DFT results

Formula & Symmetry & Case & Method & Result \\
\hline
tetragonal Mn5GeB2 & I4/mcm & (001) face & RPBE & Ead of H using RPBE -0.41 eV; Ead of N using RPBE -1.38 eV; difference in energy of adsorption (H minus N) at the GGA-RPBE level 0.98 eV \\
tetragonal ordered PtCd0.5Zn0.5 & P4/mmm & (102) face & RPBE & Ead of H using RPBE -0.33 eV; Ead of S using RPBE -0.92 eV; difference in energy of adsorption (H minus S) at the GGA-RPBE level 0.58 eV \\